With r2SCAN meta-GGA, we obtain for In$_3$Ni$_{12}$Sb (space group P4/mmm, #123) a unit-cell volume (16 atoms) of 201.8 Å³. With r2SCAN meta-GGA, we obtain for Al$_2$Au$_3$Cu (space group P4mm, #99) a cell volume of 92.58 Å³ and a number of atoms in the cell of 6. Calculations on SnLiSb (space group Cmc2$_1$, #36) with DFT (PBEsol) yield a unit cell volume of 292.5 Å³ and a number of formula units Z of 4. With r²SCAN+rVV10, we obtain for Cd$_8$Mg$_2$Sb$_3$As$_{17}$ (space group C2, #5) a unit cell volume of 1534 Å³ and a number of atoms in the cell of 60. With r²SCAN+rVV10, we obtain for OsLa$_6$I$_{10}$ (space group P$\bar{1}$, #2) a unit cell volume of 709.8 Å³ and a number of formula units Z of 1. With DFT (PBEsol), we obtain for Heusler AlFe$_2$Mn (remark: not the ground state) a unit cell volume (Z = 4) of 175.7 Å³. With rVV10, we obtain for MoSnS$_3$Te (space group P3m1, #156) a unit-cell volume of 135.8 Å³ and a number of atoms in the cell of 6. With MACE-MPA-0 (machine-learned potential), we obtain for GeSi2O6 (space group C222) a unit cell volume (Z = 2) of 267.0 Å³. With OFR2, we obtain for Ni2TaAl (space group Fm-3m) a conventional cell volume of 207.5 Å³, a number of atoms in the cell of 16 and a volume per atom of 12.97 Å³. Calculations on titanite (calcium titanium silicate) (space group C2/c, #15) with vdW-DF-cx yield a volume of the conventional unit cell (32 atoms) of 367.0 Å³. With r²SCAN+rVV10, we obtain for C$_{14}$H$_9$BrN$_4$O (space group C2/m, #12) a unit cell volume of 1245 Å³ and a number of atoms in the cell of 116. Calculations on TiTa3O6 (space group R-3) with r²SCAN+rVV10 yield a unit-cell volume (hexagonal axes) of 773.4 Å³, a number of atoms in the cell of 60 and a volume per atom of 12.89 Å³. With r2SCAN meta-GGA, we obtain for ZrS (zirconium monosulfide) (space group P4/nmm, #129) a conventional cell volume of 71.87 Å³ and a number of atoms in the cell of 4. Calculations on CeSi$_2$ (cerium disilicide) (space group I4$_1$/amd, #141) with r2SCAN meta-GGA yield a cell volume of 244.0 Å³ and a number of formula units Z of 4. With DFT-LDA, we obtain for Cu$_3$Rh (space group Cmmm, #65) a cell volume V (Z = 2) of 93.73 Å³ and a volume per atom of 11.72 Å³. Calculations on Pa$_4$Tl$_{11}$NaF$_{32}$ (space group Amm2, #38) with PBE0 yield a unit cell volume of 1859 Å³ and a number of atoms in the cell of 96. Calculations on Ir$_8$Bi$_3$Sr$_9$O$_{36}$ (space group R3, #146) with r2SCAN meta-GGA yield a unit-cell volume (hexagonal axes) of 2586 Å³ and a number of formula units Z of 3. Calculations on Sr2SnSbP2 (space group P4mm) with DFT (PBE) yield a conventional cell volume (Z = 1) of 174.6 Å³. Calculations on Sn$_2$CsCl$_6$ (space group Fm$\bar{3}$m, #225) with r²SCAN+rVV10 yield a cell volume of 1209 Å³ and a number of formula units Z of 4. With r²SCAN+rVV10, we obtain for Li$_2$HfCl$_6$ (lithium hafnium chloride) (space group C2/m, #12) a conventional cell volume of 401.4 Å³ and a number of atoms in the cell of 18. Calculations on InSb$_3$Se$_2$Te$_4$ (space group Pm, #6) with PET-OMAD-S+D3(BJ) (machine-learned potential) yield a unit-cell volume of 276.4 Å³ and a number of atoms in the cell of 10. Calculations on Ni$_4$W$_3$ (space group I4/mmm, #139) with DFT (PBEsol) yield a cell volume V of 177.5 Å³ and a number of atoms in the cell of 14. Calculations on CdO$_2$ (cadmium peroxide) (space group Pnnm, #58) with r2SCAN meta-GGA yield a volume of the unit cell (Z = 2) of 76.14 Å³. With PET-OMat-S+D3(BJ) (machine-learned potential), we obtain for trigonal tellurium a cell volume (3 atoms) of 98.23 Å³ and a volume per atom of 32.74 Å³.